First-principles data

r2SCAN+U run on zinc manganese chromium oxide ZnMnCr2O6 [R3] finished: heat capacity at constant volume (50 K) = 13 J/(mol K), heat capacity at constant volume (100 K) = 52 J/(mol K), heat capacity at constant volume (200 K) = 133 J/(mol K), heat capacity at constant volume (298 K) = 180 J/(mol K), heat capacity at constant volume (600 K) = 228 J/(mol K), heat capacity at constant volume (1000 K) = 241 J/(mol K)
DFT (PBEsol) run on B1 NaF finished: direction-averaged CLTE at 300 K = 32.20 10⁻⁶/K, Grüneisen constant γ at 300 K = 1.573, Cp at 300 K = 47.32 J/(mol K), absolute entropy at 298.15 K = 51.74 J/(mol K) [measured: linear thermal expansion coefficient 36 10⁻⁶/K (NaCl type), Grüneisen parameter 1.51 (NaCl structure, from thermal data), heat capacity 46.85 J/(mol K) (298 K), standard entropy 51.5 J/(mol K) (298.15 K)]
DFT (r2SCAN) run on Hf5Ru4Al intermetallic [P4/mmm] finished: E above hull = 63 meV/atom, cohesive energy = 6.78 eV/atom, N(EF) = 0.48 per eV per atom, bare Sommerfeld coefficient = 11.4 mJ/(mol K²), crystallographic density Dx = 12.79 g/cm3, E_form (SOC) = -0.732 eV/atom
DFT (r2SCAN) run on AgCu2PS4 [I-42m] finished: heat capacity at constant volume (50 K) = 57.6 J/(mol K), heat capacity at constant volume (100 K) = 106.4 J/(mol K), heat capacity at constant volume (200 K) = 158.4 J/(mol K), heat capacity at constant volume (298 K) = 177.6 J/(mol K), heat capacity at constant volume (600 K) = 193.6 J/(mol K), heat capacity at constant volume (1000 K) = 197.6 J/(mol K)
DFT (r2SCAN) run on matlockite-type BaHCl finished: heat capacity at constant volume (50 K) = 23.7 J/(mol K), heat capacity at constant volume (100 K) = 40.2 J/(mol K), heat capacity at constant volume (200 K) = 49.8 J/(mol K), heat capacity at constant volume (298 K) = 57.0 J/(mol K), heat capacity at constant volume (600 K) = 68.1 J/(mol K), heat capacity at constant volume (1000 K) = 72.0 J/(mol K)
DFT (r2SCAN) run on CoCuZnGa intermetallic [P4mm] finished: E above hull = 73 meV/atom, cohesive energy = 3.31 eV/atom, N(EF) = 0.34 per eV per atom, bare Sommerfeld coefficient = 3.20 mJ/(mol K²), crystallographic density Dx = 8.70 g/cm3
PBEsol+DMFT run on TiNb2V intermetallic [F-43m], (1 1 0) face, 4.5 Å film finished: γel = 33.240 mJ/(mol K²)
DFT (r2SCAN) run on ordered Hf0.5Ti0.5W7 [Cmmm] finished: E above hull = 61 meV/atom, cohesive energy = 7.67 eV/atom, N(EF) = 0.38 per eV per atom, bare Sommerfeld coefficient = 7.04 mJ/(mol K²), crystallographic density Dx = 18.04 g/cm3, E_form (SOC) = -0.003 eV/atom
PBEsol+DMFT run on lanthanum titanium niobium germanide La2TiNbGe2 [P-4m2], +2% biaxial strain in the (001) plane, other dimensions held finished: γel = 17.922 mJ/(mol K²)
DFT (r2SCAN) run on B2 Ba2 Cu1 O6 [C2/m] finished: vibrational entropy at 50 K = 23 J/(mol K), vibrational entropy at 100 K = 73 J/(mol K), vibrational entropy at 200 K = 162 J/(mol K), vibrational entropy at 298 K = 231 J/(mol K), vibrational entropy at 600 K = 383 J/(mol K), vibrational entropy at 1000 K = 510 J/(mol K)
PBEsol+DMFT run on Hf4RhCu intermetallic [P4/mmm] finished: γel = 8.040 mJ/(mol K²)
DFT (r2SCAN) run on Gd1 Ge1 H1 Sc1 [I4/mmm] finished: E above hull = 83 meV/atom, cohesive energy = 4.35 eV/atom, N(EF) = 0.31 per eV per atom, bare Sommerfeld coefficient = 2.92 mJ/(mol K²), crystallographic density Dx = 6.42 g/cm3
r2SCAN, harmonic run on Ti2AlC MAX phase [P63/mmc], element: Al finished: ratio of upper to lower edge energy of the lowest-energy phonon gap with the r2SCAN meta-GGA (taken as 1 if gapless) = 1.02, zero-point vibrational energy (ZPVE) from the r2SCAN meta-GGA = 65.6 meV/atom, S_vib(298 K, r2SCAN) = 71.6 J/(mol K), average vibrational frequency of Al (r2SCAN) = 225 cm⁻¹, r²SCAN average force constant of aluminum = 87 N/m, square root of the one-axis MSD of aluminum atoms at 0 K calculated with the r²SCAN functional = 0.0551 angstrom
DFT (r2SCAN) run on Hf2TaNbGe2 [Immm] finished: E above hull = 8 meV/atom, cohesive energy = 6.47 eV/atom, N(EF) = 0.37 per eV per atom, bare Sommerfeld coefficient = 5.22 mJ/(mol K²), crystallographic density Dx = 11.78 g/cm3, E_form (SOC) = -0.662 eV/atom
DFT (r2SCAN) run on NiPd12Cu3 [P4/mmm] finished: E above hull = 15 meV/atom, cohesive energy = 4.13 eV/atom, N(EF) = 1.03 per eV per atom, bare Sommerfeld coefficient = 38.9 mJ/(mol K²), crystallographic density Dx = 11.23 g/cm3
DFT (r2SCAN) run on Pt2AuIn4 intermetallic [R-3m] finished: E above hull = 32 meV/atom, cohesive energy = 3.98 eV/atom, N(EF) = 0.39 per eV per atom, bare Sommerfeld coefficient = 6.51 mJ/(mol K²), crystallographic density Dx = 11.43 g/cm3, E_form (SOC) = -0.486 eV/atom
DFT (r2SCAN) run on calcium nickel zinc germanide Ca2NiZn3Ge4 [P-4m2] finished: E above hull = 63 meV/atom, cohesive energy = 3.25 eV/atom, N(EF) = 0.38 per eV per atom, bare Sommerfeld coefficient = 9.1 mJ/(mol K²), crystallographic density Dx = 5.67 g/cm3
PBEsol+DMFT run on fcc Co, -2% uniaxial strain along [001] finished: γel = 11.62 mJ/(mol K²) [measured: unstrained Co (P63/mmc): Sommerfeld coefficient 4.73 mJ/(mol K²) (low-temperature specific heat)]
DFT (r2SCAN) run on titanium gallium nitride Ti2GaN [P63/mmc] finished: E above hull = 0.0 meV/atom, cohesive energy = 5.57 eV/atom, N(EF) = 0.41 per eV per atom, bare Sommerfeld coefficient = 3.84 mJ/(mol K²), crystallographic density Dx = 5.78 g/cm3 [measured: density 5.75 g/cm³ (hexagonal, from lattice parameters)]
DFT (PBEsol) run on Ca2PI [R-3m] finished: absolute entropy at 298.15 K = 144.20 J/(mol K)
DFT (r2SCAN) run on VNiGa intermetallic [P-62m] finished: E above hull = 61 meV/atom, cohesive energy = 4.34 eV/atom, N(EF) = 0.95 per eV per atom, bare Sommerfeld coefficient = 6.72 mJ/(mol K²), crystallographic density Dx = 7.78 g/cm3
PBEsol+DMFT run on Pt2Ni intermetallic [P-3m1] finished: γel = 19.086 mJ/(mol K²)
DFT (r2SCAN) run on barium rhodium silicide BaRhSi2 [Cmcm] finished: E above hull = 54 meV/atom, cohesive energy = 4.92 eV/atom, N(EF) = 0.36 per eV per atom, bare Sommerfeld coefficient = 3.36 mJ/(mol K²), crystallographic density Dx = 5.68 g/cm3
DFT (r2SCAN) run on YRhAu2 [I4/mmm] finished: E above hull = 20 meV/atom, cohesive energy = 4.79 eV/atom, N(EF) = 0.28 per eV per atom, bare Sommerfeld coefficient = 2.68 mJ/(mol K²), crystallographic density Dx = 13.39 g/cm3, E_form (SOC) = -0.700 eV/atom